First-principles data

Formula & Space group & Functional & Electronic density of states at the Fermi level N(EF) [per eV per atom] \\
\hline
orthorhombic CaGa5 & Immm & r2SCAN meta-GGA & 0.29 \\
rhombohedral Y4Zn2GaAl & R-3m & r2SCAN meta-GGA & 0.56 \\
RhPd2 & Immm & r2SCAN meta-GGA & 0.69 \\
monoclinic Ba5RhI5 & C2/m & r²SCAN+rVV10 & 0.32 \\
cubic BaMg3Cu & Pm-3m & r2SCAN meta-GGA & 0.33 \\
tetragonal Y2AgSi2 & P4/mbm & r2SCAN meta-GGA & 0.50 \\
orthorhombic Na2FeN2 & Ibam & r2SCAN meta-GGA & 0.093 \\
tetragonal Fe3Co4Zn & P4/mmm & r2SCAN meta-GGA & 0.61 \\
orthorhombic Ag2PO4 & Fddd & r2SCAN meta-GGA & 0.26 \\
Mo4GaSnC2 & P-6m2 & r2SCAN meta-GGA & 0.59 \\
trigonal Y2Sc3S4 & P-3m1 & r2SCAN meta-GGA & 0.65 \\
tetragonal CaIrSb2 & P4/nmm & r2SCAN meta-GGA & 0.38 \\
tetragonal CaLa2Zn2 & P4/mbm & r2SCAN meta-GGA & 0.87 \\
orthorhombic Y6In3O & Cmc21 & r2SCAN meta-GGA & 0.51 \\
rhombohedral Mn3V(PO4)6 & R3 & r²SCAN+U & 0.39 \\
rhombohedral Y2InS & R3m & r²SCAN+rVV10 & 0.52 \\
trigonal BaSbTeO6 & P312 & r2SCAN meta-GGA & 0.32 \\
V4SnGeC2 & P-6m2 & r2SCAN meta-GGA & 0.59 \\
K3Ag2PbF9 & P-3m1 & r2SCAN meta-GGA & 0.28 \\
Ba2VSe5 & Cm & r²SCAN+rVV10 & 0.22 \\
Sr3Ta2O2N4 & I4/mmm & r2SCAN meta-GGA & 0.12 \\
rhombohedral SnAsTe3 & R3m & r²SCAN+rVV10 & 0.47 \\
TaNb2Fe5B2 & P4/mbm & r2SCAN meta-GGA & 0.33 \\
NiPdB & P21/m & r2SCAN meta-GGA & 0.45 \\